Calculated properties

r2SCAN run on V₂Cr₂GaSe₈ (space group Imm2, orthorhombic) finished: atomic volume = 21 Å³/atom
HSE06 run on V₃AsTe₃ (space group P6₃/m, hexagonal) finished: computed Eg = 0.2 eV
r2SCAN run on ZrHfAs₂Se₂ (space group Imm2, orthorhombic) finished: formation enthalpy = -1.2 eV per atom
PBEsol with the coupling to phonons run on dysprosium monoselenide (DySe) (space group Fm-3m, cubic) finished: γ = 3.86 mJ/(mol K²)
rVV10 run on HfSeTe (space group P3m1, trigonal), at 4.5 GPa finished: density of states within about 0.2 eV of the Fermi energy = 0.254 states/eV per atom, average Fermi velocity = 4.129 10⁵ m/s
optPBE-vdW run on Zr₂Cu (space group C2/m, monoclinic), at 2.5 GPa finished: density of states within about 0.2 eV of the Fermi energy = 1.002 states/eV per atom
r2SCAN run on GaAl₂NiSr₂ (space group P-6m2, hexagonal) finished: formation enthalpy = -0.3 eV per atom
r2SCAN run on Sr₂SeO₄F₂ (space group C2/c, monoclinic) finished: formation enthalpy = -2.6 eV per atom
r2SCAN+rVV10 with HSE06 band edges run on film of MoSi₂(001) on NaI(100) (remark: this method failed a lab check: a barrier's change between two metals on one substrate) finished: ΦBn = 2.04 eV, ΦBp = 2.43 eV
r2SCAN with HSE06 band edges run on half-Heusler BiPdHo, Sn-for-Bi substitution (SnBi), in the growth that favours it most (remark: Its formation energy is below zero at every Fermi level, so either the crystal takes up this defect in bulk, or a competing phase that would limit it isn't listed) finished: defect formation energy of the 0 charge state for EF at the valence band edge = -0.29 eV, defect formation energy of the -1 charge state for EF at the valence band edge = -0.28 eV
r2SCAN run on ThGa2 (space group P6/mmm) finished: spectral reflectance R(λ) at 450 nm = 49 %, spectral reflectance R(λ) at 550 nm = 54 %, spectral reflectance R(λ) at 633 nm = 56 %, spectral reflectance R(λ) at 650 nm = 57 %
r2SCAN run on WTa (space group Fd-3m, cubic) finished: resistivity ρ at 300 K = 7 μΩ-cm
r2SCAN run on Mg₄Y (space group I4/m, tetragonal) finished: Vzz(Y) = -2.09 ×10²¹ V/m², electric field gradient asymmetry η at the yttrium nucleus = 0.00, Vzz(Mg) = 0.33 ×10²¹ V/m², electric field gradient asymmetry η at the magnesium nucleus = 0.56, absolute value of the nuclear quadrupole coupling constant of magnesium = 1.57 MHz, highest-frequency Mg NQR line = 0.448 MHz
r2SCAN+SOC run on sodium tetrafluoroaurate (NaAuF₄) (space group I4/mcm, tetragonal), conduction electrons finished: Seebeck coefficient (1e+18 cm⁻³ doping, 900 K) = -840 uV/K, Seebeck coefficient (1e+19 cm⁻³ doping, 900 K) = -642 uV/K, Seebeck coefficient (1e+20 cm⁻³ doping, 900 K) = -444 uV/K, Seebeck coefficient (1e+21 cm⁻³ doping, 900 K) = -244 uV/K
r2SCAN+SOC run on ScAsS₃ (space group Pnma, orthorhombic), conduction electrons (remark: The undoped crystal's own electrons and holes change the coefficient by 10 μV/K or more up to 10¹⁸ per cm³ at 900 K, and the second set's often at heavier doping and lower temperature too. Those values hang on the gap, and on giving electrons and holes the same relaxation time. r2SCAN usually makes a gap too narrow. HSE06 gives these bands a gap of 1.58 eV) finished: maximum PF/τ at room temperature = 23 ×10¹⁰ W/(m K² s), maximum PF/τ at 600 K = 35 ×10¹⁰ W/(m K² s), maximum PF/τ at 900 K = 42 ×10¹⁰ W/(m K² s)
r2SCAN run on Ti3Te (space group P21/m) finished: logarithmic derivative of the magnetic moment with respect to volume = 6.18, bulk modulus (K) = 97.5 GPa
r2SCAN run on SnCoGe (space group F-43m) finished: density of states within about 0.2 eV of the Fermi energy = 0.514 states/eV per atom, average Fermi velocity = 5.830 10⁵ m/s
r2SCAN run on ScTlSiSeS₃ (space group P2₁, monoclinic) finished: shear modulus = 15 GPa, Young's modulus E = 38 GPa
r2SCAN+rVV10 run on Sn₅S₂I₆ (space group C2/m, monoclinic) finished: E_above_hull = 4 meV per atom, atomisation energy per atom = 3.01 eV per atom, crystal density = 5.32 g/cc, formation energy with SOC = -0.511 eV per atom
HSE06+SOC run on MgSe/HgₓCd₁₋ₓS (x = 0.125) heterojunction, (001) orientation, at the in-plane lattice constant of InP finished: Ec(Hg₀.₁₂₅Cd₀.₈₇₅S) - Ec(MgSe) = -1.395 eV, Ev(MgSe) - Ev(Hg₀.₁₂₅Cd₀.₈₇₅S) = -0.294 eV, computed bandgap of MgSe = 3.524 eV, computed bandgap of Hg₀.₁₂₅Cd₀.₈₇₅S = 1.835 eV
r2SCAN run on Al₁₅Mg₂Ba₂ (space group R-3m, rhombohedral) finished: bandwidth of hyperbolic dispersion = 0.00 eV, average imaginary part of the interband relative permittivity (800–2500 nm) = 84
PBEsol run on BiCa₄S₂Br (space group I4/mmm, tetragonal) finished: atomic volume = 26 Å³/atom
rev-vdW-DF2 run on SnPtS2Te2 (space group P2/m), -1.2% biaxial strain in the (001) plane finished: density of states within about 0.2 eV of the Fermi energy = 0.244 states/eV per atom, energy difference ΔE with respect to the unstrained lattice = 1.818 meV per atom, average in-plane normal stress (+ tensile, − compressive) = -0.909 GPa
r2SCAN+SOC run on CePa2O7 (space group R-3m) finished: SOC-induced valence-band spin splitting = 0.00 meV, spin-splitting parameter α of the valence band = 0.00 eV Å, conduction-band spin splitting = 0.00 meV, conduction-band spin-splitting constant α = 0.00 eV Å